We ran DFT (LDA) on tetragonal Al2AsP (#115) and found that its unit cell volume is 85.28 Å³, its number of formula units Z is 1 and its volume per atom is 21.32 Å³.
We ran DFT (r2SCAN) on monoclinic AuLiSe2 (#12) and found that its unit cell volume is 178.7 Å³ and its number of atoms in the cell is 8.
When tetragonal AsAuLi2Se4 (#111) is calculated with DFT (PBEsol), the unit cell volume (8 atoms) is 190.1 Å³.
When tetragonal Co5Ga4Ge (#123) is calculated with DFT (r2SCAN) (remark: doubtful), the unit cell volume (Z = 1) is 116.8 Å³ and the volume per atom is 11.68 Å³.
We ran DFT (r2SCAN) on orthorhombic Fe14GeTi (#65) and found that its unit cell volume (Z = 2) is 385.0 Å³.
We ran DFT (r2SCAN) on BaLaSe2 (R-3m) and found that its unit cell volume (hexagonal axes) is 382.9 Å³, its number of atoms in the cell is 12 and its volume per atom is 31.91 Å³.
We ran DFT (PBE) on tetragonal CHfNTi (#123) and found that its unit cell volume (Z = 1) is 44.74 Å³.
We ran DFT (PBEsol) on tetragonal CGe (#136) and found that its unit cell volume (8 atoms) is 99.91 Å³ and its volume per atom is 12.49 Å³.